Simulation summary

Ba3SrNb2O9 in P-3m1, electrons by HSE06 with spin–orbit coupling → Seebeck coefficient at 900 K (doping 1e+18 per cm³) -775 μV/K, Seebeck coefficient at 900 K (doping 1e+19 per cm³) -576 μV/K, Seebeck coefficient at 900 K (doping 1e+20 per cm³) -378 μV/K, Seebeck coefficient at 900 K (doping 1e+21 per cm³) -181 μV/K
strontium calcium tungsten oxide Sr$_2$CaWO$_6$ in P2$_1$/c, n-type conduction by r2SCAN with spin–orbit coupling → highest power factor over relaxation time (with a coefficient of at least 100 microvolt per K, 300 K) 14 ×10¹⁰ W/(m K² s)
BaB$_2$Se$_4$ in Cc, Se interstitial (Se$_{i}$), in the growth environment that most promotes this defect by r2SCAN+rVV10 with HSE06 band edges → formation energy with Fermi level in mid gap 0.87 eV
NaNS$_2$O$_4$F$_2$ in P2$_1$/c by r2SCAN → mean Bader charge (Na) 0.91 e, mean Bader charge (N) -1.77 e, mean Bader charge (S) 3.92 e, mean Bader charge (O) -1.39 e, mean Bader charge (F) -0.72 e
thallium silver fluoride Tl$_2$AgF$_6$ in P4$_2$/mnm by r2SCAN → permittivity at 633 nm (ε1) 1.1, permittivity at 633 nm (ε2) 1.3
Ba2Sr6IrPt in Fm-3m by r2SCAN → states at the Fermi level 0.84 per eV per atom
Sr$_9$Ge$_3$N$_2$ in P$\bar{3}$m1 by r2SCAN → electrons per atom (filled shells, Ge 4s) 1.8, band centre from the Fermi level (filled shells, Ge 4s) -6.90 eV, electrons per atom (filled shells, Ge 4p) 4.2, band centre from the Fermi level (filled shells, Ge 4p) -0.61 eV, electrons per atom (filled shells, N 2p) 4.9, band centre from the Fermi level (filled shells, N 2p) -1.65 eV
CuZnTiP$_3$O$_{12}$ in R3c by r2SCAN → field gradient Vzz (P) 1.70 ×10²¹ V/m², field gradient's asymmetry (P) 0.84